Calculated properties

We ran r2SCAN meta-GGA on a (102)-oriented surface of AgZrSc$_{2}$ (P4/mmm, No. 123) and found that its WF is 3.83 eV. We ran r2SCAN meta-GGA on a (110)-oriented surface of MoNb$_{8}$ (I4/mmm, No. 139) (13.8 Å film) and found that its WF is 4.58 eV. We ran r2SCAN meta-GGA on the (210) surface of Zr3Al (Pm-3n) and found that its WF is 3.86 eV. We ran r2SCAN meta-GGA on the (10-10) surface of Ru5Pt (P-62m) (ending in 2 Ru over 2 Ru) and found that its WF is 4.51 eV. When the (211) surface of Ti2WB2 (P4/mbm) is calculated with r2SCAN meta-GGA, the WF is 4.07 eV. We ran r2SCAN meta-GGA on the (110) surface of CoNi2Te2 (Ibam) (10.3 Å film) and found that its WF is 4.42 eV. We ran r2SCAN meta-GGA on a (10$\bar{1}$2)-oriented surface of In$_{3}$Tm$_{5}$ (P6$_{3}$/mcm, No. 193) and found that its WF is 3.74 eV. When a (110)-oriented surface of SnCo$_{3}$B (Pm$\bar{3}$m, No. 221) (outermost layer 2 Co, subsurface CoSnB) is calculated with r2SCAN meta-GGA, the WF is 4.00 eV. When a (100)-oriented surface of FeBaP (P4/nmm, No. 129) (11.4 Å film) is calculated with HSE06 hybrid DFT, the WF is 2.71 eV. When a (110)-oriented surface of SbAs$_{2}$Se$_{6}$ (C2/c, No. 15) (15.8 Å film) is calculated with HSEsol, the WF is 5.08 eV. We ran r2SCAN meta-GGA on the (001) surface of Ba2AgAu3Zn4 (P-4m2) (ending in half a plane of Ba over Au) and found that its WF is 2.03 eV. When the (210) surface of A15 Mo3Os (Pm-3n) is calculated with r2SCAN meta-GGA, the WF is 4.48 eV.